First-principles data

In the lab, undoped ZrSiO4 (body-centred tetragonal, I41/amd) shows a band gap of 6.5 eV (approximate experimental value). When Li substituting for Zr in reidite (ZrSiO4) (space group I41/a) (1 in 8) is calculated with HSE06, the calculated largest energy gap near the Fermi level is 4.818 eV, the calculated highest occupied to lowest unoccupied eigenvalue gap is 0.187 eV, the total spin moment ms of the cell is 3 μB and the maximum local spin moment is 0.412 μB.
When a neutral Li vacancy (next to 5 Li, 4 N and 1 V) in Li7VN4 (space group P42/nmc) (48-atom cell) is calculated with HSE06, the calculated largest energy gap near the Fermi level is 2.836 eV, the calculated highest occupied to lowest unoccupied eigenvalue gap is 0.436 eV, the total spin moment ms of the cell is 1 μB and the maximum local spin moment is 0.347 μB.